Simulation summary

| crystal | symmetry | method | result |
|---|---|---|---|
| Bi2AlLiFr2 | Ibam, no. 72 | r2SCAN+rVV10 | nearest-neighbour Al–Bi distance 2.82 Å; nearest-neighbour Li–Bi distance 3.03 Å; nearest-neighbour Fr–Bi distance 3.86 Å |
| Ga3Zr5 | P63/mcm, no. 193 | r2SCAN meta-GGA | nearest-neighbour Zr–Ga distance 2.77 Å |
| TiPbO3 | Cc, no. 9 | r2SCAN meta-GGA | nearest-neighbour Ti–O distance 1.77 Å; nearest-neighbour Pb–O distance 2.22 Å |
| Hg2AsF3 | P-1, no. 2 | r2SCAN+rVV10 | nearest-neighbour As–F distance 1.74 Å; dNN(Hg–Hg) 3.07 Å |
| SnPt2 | I4/mmm, no. 139 | r2SCAN meta-GGA | nearest-neighbour Pt–Sn distance 2.71 Å |
| Au2Pd5Mg2 | C2/m, no. 12 | r2SCAN meta-GGA | nearest-neighbour Mg–Pd distance 2.70 Å; dNN(Au–Au) 2.78 Å |
| POCl2F | P21/c, no. 14 | r2SCAN+rVV10 | nearest-neighbour P–O distance 1.46 Å; nearest-neighbour P–F distance 1.54 Å; nearest-neighbour P–Cl distance 1.98 Å |
| Fe2Cs3Cl9 | P63/mmc, no. 194 | r2SCAN+U+rVV10 | nearest-neighbour Fe–Cl distance 2.29 Å; nearest-neighbour Cs–Cl distance 3.58 Å |
| Cu4Pd2Sr3 | C2/m, no. 12 | r2SCAN meta-GGA | dNN(Cu–Cu) 2.39 Å; nearest-neighbour Pd–Cu distance 2.51 Å; nearest-neighbour Sr–Cu distance 3.22 Å |
| CoMn | Pm-3m, no. 221 | r2SCAN meta-GGA | nearest-neighbour Mn–Co distance 2.46 Å |
| La2Co2PdP4 | P-4m2 | r2SCAN meta-GGA | nearest-neighbour Co–P distance 2.29 Å; dNN(P–P) 2.36 Å; nearest-neighbour Pd–P distance 2.45 Å; nearest-neighbour La–P distance 3.01 Å |
| BiPd4As2 | P42/mnm, no. 136 | r2SCAN meta-GGA | nearest-neighbour Pd–As distance 2.50 Å; nearest-neighbour Pd–Bi distance 3.13 Å |
| MoVNb3 | C2/m, no. 12 | r2SCAN meta-GGA | nearest-neighbour Nb–Mo distance 2.70 Å; dNN(V–V) 2.71 Å |
| CdLuRbSe3 | Cmcm, no. 63 | r2SCAN+rVV10 | nearest-neighbour Cd–Se distance 2.58 Å; nearest-neighbour Lu–Se distance 2.85 Å; nearest-neighbour Rb–Se distance 3.43 Å |
| Al2PtPd2 | Cmc21, no. 36 | r2SCAN meta-GGA | nearest-neighbour Pd–Al distance 2.51 Å; nearest-neighbour Pt–Al distance 2.57 Å |
| Sc4C2SbTe | P-6m2, no. 187 | r2SCAN meta-GGA | nearest-neighbour Sc–C distance 2.33 Å; nearest-neighbour Sc–Te distance 2.97 Å; nearest-neighbour Sc–Sb distance 3.06 Å |